First-principles data

crystal, symmetry, theory, share of the lattice thermal conductivity that is tunnelling between modes at 300 K by the Boltzmann equation in r2SCAN+U [%], "mean width of the phonons, as a share of their frequency, at 300 K by the Boltzmann equation in r2SCAN+U [%]"
RaCu2O3, Cmmm, Boltzmann equation in r2SCAN+U, 3.61, 2.73